Calculated properties

At the r²SCAN+U level, Ba2CuUO6 (space group I4/m) shows a cell volume (20 atoms) of 297.6 Å³.